Q: What does DFT (r2SCAN) give for rhombohedral Sc8C3S5 (R-3m)?
A: The total spin moment is 0.00 μB/formula unit.